Q: What does r2SCAN give for HfNiPtZn [I-4m2]?
A: The quadrupole coupling size (Ni) is 18.1 MHz, the highest NQR line (Ni) is 9.04 MHz, the field gradient Vzz (Zn) is 0.39 ×10²¹ V/m², the field gradient's asymmetry (Zn) is 0.00, the quadrupole coupling size (Zn) is 1.16 MHz and the highest NQR line (Zn) is 0.349 MHz.

Task: estimate the r2SCAN+rVV10 result for Sr2BiSbSe5 [Cmc21].
Answer: quadrupole coupling size (Sb) 99.6 MHz and highest NQR line (Sb) 29.8 MHz

Task: estimate the r2SCAN result for the La-Ag-Zn-Ga compound La2Ag3ZnGa4 [P-4m2].
Answer: quadrupole coupling size (Zn) 6.96 MHz and highest NQR line (Zn) 2.09 MHz

Task: estimate the r2SCAN result for the Nb-V-Mn compound NbVMn2 [P4/mmm].
Answer: quadrupole coupling size (V) 1.18 MHz, highest NQR line (V) 0.252 MHz, field gradient Vzz (Mn) 0.17 ×10²¹ V/m², field gradient's asymmetry (Mn) 0.00, quadrupole coupling size (Mn) 1.36 MHz and highest NQR line (Mn) 0.407 MHz

Task: estimate the r2SCAN+U+rVV10 result for the thallium indium chromium chloride Tl2InCrCl6 [R-3].
Answer: quadrupole coupling size (Cl) 21.7 MHz and highest NQR line (Cl) 10.9 MHz

Task: estimate the r2SCAN result for the Co-Pd-Sn compound CoPd2Sn4 [R-3m].
Answer: quadrupole coupling size (Pd) 76.6 MHz and highest NQR line (Pd) 23.0 MHz

Task: estimate the r2SCAN result for Sr2PdAu7 [P-4m2].
Answer: quadrupole coupling size (Pd) 86.4 MHz and highest NQR line (Pd) 25.9 MHz

Task: estimate the r2SCAN result for the lanthanum copper aluminum oxide La4CuAl3O12 [Im-3m].
Answer: quadrupole coupling size (Cu) 0.090 MHz, highest NQR line (Cu) 0.045 MHz, field gradient Vzz (Al) -0.33 ×10²¹ V/m², field gradient's asymmetry (Al) 0.00, quadrupole coupling size (Al) 1.16 MHz and highest NQR line (Al) 0.349 MHz

Q: What does r2SCAN+rVV10 give for CsLiZrCl6 [P-31c]?
A: The quadrupole coupling size (Li) is 0.0061 MHz, the highest NQR line (Li) is 0.0031 MHz, the field gradient Vzz (Zr) is -0.55 ×10²¹ V/m², the field gradient's asymmetry (Zr) is 0.00, the quadrupole coupling size (Zr) is 2.34 MHz and the highest NQR line (Zr) is 0.701 MHz.

Q: What does r2SCAN give for K3Lu(BO3)2 [Pnnm]?
A: The quadrupole coupling size (B) is 2.55 MHz and the highest NQR line (B) is 1.28 MHz.

Task: estimate the r2SCAN+rVV10 result for Sr4SbAsN [Cmcm].
Answer: quadrupole coupling size (As) 14.8 MHz and highest NQR line (As) 7.48 MHz

Task: estimate the r2SCAN+U result for Cs2RbPuF6 [Fm-3m].
Answer: quadrupole coupling size (Rb) 0.936 MHz, highest NQR line (Rb) 0.468 MHz, field gradient Vzz (F) -1.09 ×10²¹ V/m² and field gradient's asymmetry (F) 0.00